{"compound": "LaAg4Au", "space_group": "F-43m", "method": "DFT-r2SCAN", "field gradient Vzz (La) [×10²¹ V/m²]": 0.00, "field gradient Vzz (Ag) [×10²¹ V/m²]": -8.62, "field gradient's asymmetry (Ag)": 0.00, "field gradient Vzz (Au) [×10²¹ V/m²]": 0.00}
{"compound": "amorphous C42H36Si22 at 2.080 g/cm³", "method": "r²SCAN with HSE06's shift", "remark": "a learned potential made the glass; this method failed a lab check: refractive index", "refractive index at 633 nm": 2.173}